{"formula": "Bi3In5S12", "sg": "C2/m", "case": "Pr on Bi's site, site 4i at 0.32 0 0.77", "xc": "r2SCAN with HSE06 band edges", "zero-phonon line energy E_ZPL for capture of a hole by the defect with charge +1 [eV]": 1.06}